Calculated properties

| Formula | Space group | Theory | Result | observed |
|---|---|---|---|---|
| defect chalcopyrite HgGa2S4 | I-4 | GGA-PBEsol | lowest optical phonon frequency at Γ (imaginary shown as negative) 59.33 1/cm; mean coefficient of linear thermal expansion at T = 300 K 8.721 ×10⁻⁶ K⁻¹; Grüneisen γ(300 K) 0.636; Cp at 300 K 158.69 J/(mol K); 298.15 K entropy 225.47 J/(mol K) | - |
| wurtzite CdS | - | GGA-PBEsol | lowest optical phonon frequency at Γ (imaginary shown as negative) 44.10 1/cm; mean coefficient of linear thermal expansion at T = 300 K 3.558 ×10⁻⁶ K⁻¹; Grüneisen γ(300 K) 0.423; Cp at 300 K 46.34 J/(mol K); 298.15 K entropy 72.84 J/(mol K) | linear thermal expansion coefficient = 4 10⁻⁶/K (wurtzite), Grüneisen parameter = 0.61 (298 K), heat capacity = 47.3 J/(mol K) (298 K), standard entropy = 69 J/(mol K) (298 K) |
| Ge2RuW | No. 225 | GGA-PBEsol | lowest optical phonon frequency at Γ (imaginary shown as negative) 77.59 1/cm; mean coefficient of linear thermal expansion at T = 300 K 13.65 ×10⁻⁶ K⁻¹; Grüneisen γ(300 K) 3.221; Cp at 300 K 102.72 J/(mol K); 298.15 K entropy 157.00 J/(mol K) | - |
| SiGe | P-6m2 | GGA-PBEsol | lowest optical phonon frequency at Γ (imaginary shown as negative) 66.11 1/cm; mean coefficient of linear thermal expansion at T = 300 K 3.798 ×10⁻⁶ K⁻¹; in-plane (⊥ c) coefficient of linear thermal expansion at 300 K 3.575 ×10⁻⁶ K⁻¹; linear thermal expansion coefficient parallel to the c axis at 300 K 4.244 ×10⁻⁶ K⁻¹; Grüneisen γ(300 K) 0.549; Cp at 300 K 43.20 J/(mol K) | - |
| CdSeTeZn | No. 160 | GGA-PBEsol | lowest optical phonon frequency at Γ (imaginary shown as negative) 35.00 1/cm; mean coefficient of linear thermal expansion at T = 300 K 7.471 ×10⁻⁶ K⁻¹; Grüneisen γ(300 K) 0.756; Cp at 300 K 97.00 J/(mol K); 298.15 K entropy 171.04 J/(mol K) | - |
| chalcopyrite AgGaTe2 | - | PET-OMAD-S (machine-learned potential) | lowest optical phonon frequency at Γ (imaginary shown as negative) 32.06 1/cm; mean coefficient of linear thermal expansion at T = 300 K 9.081 ×10⁻⁶ K⁻¹; Grüneisen γ(300 K) 0.937; Cp at 300 K 97.32 J/(mol K); 298.15 K entropy 177.88 J/(mol K) | linear thermal expansion coefficient = 4.2 10⁻⁶/K, standard entropy = 186.8 J/(mol K) (298 K, EMF) |
| B20 RuSi | - | PET-OMAD-S (machine-learned potential) | lowest optical phonon frequency at Γ (imaginary shown as negative) 138.1 1/cm; mean coefficient of linear thermal expansion at T = 300 K 5.650 ×10⁻⁶ K⁻¹; Grüneisen γ(300 K) 1.213; Cp at 300 K 43.88 J/(mol K); 298.15 K entropy 48.24 J/(mol K) | - |
| Cu2ZnZr | No. 225 | GGA-PBEsol | lowest optical phonon frequency at Γ (imaginary shown as negative) 136.9 1/cm; mean coefficient of linear thermal expansion at T = 300 K 12.68 ×10⁻⁶ K⁻¹; Grüneisen γ(300 K) 1.901; Cp at 300 K 98.16 J/(mol K); 298.15 K entropy 143.72 J/(mol K) | - |